Calculated properties

## monoclinic C$_{16}$H$_{14}$Br$_2$CuN$_2$O$_4$ in C2/c, monoclinic
r2SCAN+rVV10 shifted to the HSE06 gap results
calculated absorption onset relative to the band gap: 0.17 eV
absorption threshold for vertical transitions at α = 10 μm⁻¹: 3.57 eV
direct contribution to the absorption coefficient at 589 nm: 0.00 per μm
η$_{max}$ of an ideal 0.5 μm thick solar cell (direct transitions only): 2.9 %

## rhombohedral Na$_4$Fe$_2$P$_3$O$_{12}$ in R$\bar{3}$c, rhombohedral
r2SCAN+U shifted to the HSE06 gap results
calculated absorption onset relative to the band gap: 0.00 eV
absorption threshold for vertical transitions at α = 10 μm⁻¹: 0.41 eV
direct contribution to the absorption coefficient at 589 nm: 0.00 per μm

## trigonal LaTlBr in P$\bar{3}$m1, trigonal
r2SCAN+rVV10 shifted to the HSE06 gap results
calculated absorption onset relative to the band gap: 0.78 eV
absorption threshold for vertical transitions at α = 10 μm⁻¹: 1.64 eV
direct contribution to the absorption coefficient at 589 nm: 56 per μm
η$_{max}$ of an ideal 0.5 μm thick solar cell (direct transitions only): 9.6 %

## monoclinic MgCeLi$_2$Se$_4$ in P2/m, monoclinic
r2SCAN shifted to the HSE06 gap results
calculated absorption onset relative to the band gap: 0.17 eV
absorption threshold for vertical transitions at α = 10 μm⁻¹: 2.21 eV
direct contribution to the absorption coefficient at 589 nm: 8.6 per μm
η$_{max}$ of an ideal 0.5 μm thick solar cell (direct transitions only): 24.3 %

## monoclinic C$_{12}$H$_8$Br$_2$GeN$_2$ in C2/c, monoclinic
r2SCAN+rVV10 shifted to the HSE06 gap results
calculated absorption onset relative to the band gap: 0.12 eV
absorption threshold for vertical transitions at α = 10 μm⁻¹: 3.46 eV
direct contribution to the absorption coefficient at 589 nm: 0.00 per μm
η$_{max}$ of an ideal 0.5 μm thick solar cell (direct transitions only): 13.0 %

## orthorhombic Ge$_2$SeS in Pmc2$_1$, orthorhombic
r2SCAN+rVV10 shifted to the HSE06 gap results
calculated absorption onset relative to the band gap: 0.46 eV
absorption threshold for vertical transitions at α = 10 μm⁻¹: 2.27 eV
direct contribution to the absorption coefficient at 589 nm: 3.0 per μm
η$_{max}$ of an ideal 0.5 μm thick solar cell (direct transitions only): 19.2 %

## WMo3Se4S4 in P3m1
r2SCAN+rVV10 shifted to the HSE06 gap results
calculated absorption onset relative to the band gap: 0.89 eV
absorption threshold for vertical transitions at α = 10 μm⁻¹: 2.08 eV
direct contribution to the absorption coefficient at 589 nm: 11 per μm
η$_{max}$ of an ideal 0.5 μm thick solar cell (direct transitions only): 11.5 %

## triclinic C$_{11}$H$_{17}$N$_3$O$_4$S in P$\bar{1}$, triclinic
r2SCAN+rVV10 shifted to the HSE06 gap results
calculated absorption onset relative to the band gap: 0.03 eV
absorption threshold for vertical transitions at α = 10 μm⁻¹: 3.47 eV
direct contribution to the absorption coefficient at 589 nm: 0.00 per μm
η$_{max}$ of an ideal 0.5 μm thick solar cell (direct transitions only): 1.5 %

## monoclinic ZrTeS$_4$ in C2/m, monoclinic
r2SCAN+rVV10 shifted to the HSE06 gap results
calculated absorption onset relative to the band gap: 0.23 eV
absorption threshold for vertical transitions at α = 10 μm⁻¹: 1.84 eV
η$_{max}$ of an ideal 0.5 μm thick solar cell (direct transitions only): 27.4 %

## triclinic FeCr$_2$Ti$_3$P$_6$O$_{24}$ in P1, triclinic
r2SCAN+U shifted to the HSE06 gap results
calculated absorption onset relative to the band gap: 0.01 eV
absorption threshold for vertical transitions at α = 10 μm⁻¹: 3.91 eV
direct contribution to the absorption coefficient at 589 nm: 0.36 per μm
η$_{max}$ of an ideal 0.5 μm thick solar cell (direct transitions only): 23.9 %

## orthorhombic GaCaBa$_2$Te$_5$ in Cmc2$_1$, orthorhombic
r2SCAN+rVV10 shifted to the HSE06 gap results
calculated absorption onset relative to the band gap: 0.26 eV
absorption threshold for vertical transitions at α = 10 μm⁻¹: 0.93 eV
direct contribution to the absorption coefficient at 589 nm: 11 per μm
η$_{max}$ of an ideal 0.5 μm thick solar cell (direct transitions only): 15.1 %

## tetragonal ScMn$_2$S$_4$ in P4$_1$, tetragonal
r2SCAN shifted to the HSE06 gap results
calculated absorption onset relative to the band gap: 0.06 eV
absorption threshold for vertical transitions at α = 10 μm⁻¹: 1.81 eV
direct contribution to the absorption coefficient at 589 nm: 12 per μm
η$_{max}$ of an ideal 0.5 μm thick solar cell (direct transitions only): 28.9 %